First-principles data

Q: What does RPBE give for the (001) surface of γ-TiCu (P4/nmm)?
A: The H adsorption energy (RPBE) is -0.30 eV.

Task: estimate the RPBE result for a (0001)-oriented surface of InGeTe (R$\bar{3}$m).
Answer: H adsorption energy (RPBE) 1.64 eV

Q: What does RPBE give for a (111)-oriented surface of BaPd$_2$Zn$_2$ intermetallic (Fddd)?
A: The H adsorption energy (RPBE) is -0.21 eV.